First-principles data

Q: What does PET-OMat-S (machine-learned potential) give for LiScTa (space group P63/mmc)?
A: The cell volume V is 111.3 Å³ and the number of atoms in the cell is 6.

Task: estimate the r²SCAN result for Zr4TiZn intermetallic (space group Cmmm).
Answer: cell volume V (Z = 2) 251.5 Å³

Q: What does MS0 give for C40 CrSi2 (space group P6222)?
A: The cell volume V (9 atoms) is 104.7 Å³.

Q: What does PET-MAD-S 1.6 (machine-learned potential) give for MgZn3SeS2Te (space group Amm2)?
A: The cell volume V is 373.2 Å³, the number of formula units Z is 2 and the volume per atom is 23.33 Å³.